1. MgCd7Te8 (space group F-43m), free carriers (electrons): PBEsol on HSE06 bands + spin-orbit coupling density of states mass of all valleys at 300 K 0.11 m_e, effective density of states at 300 K 0.092 ×10¹⁹ per cm³, modelled Seebeck coefficient at 1e18 per cm3 at 300 K -200 μV/K, modelled highest power factor at 300 K 8.1 μW/(cm K²), electronic permittivity 6.90, static permittivity 9.8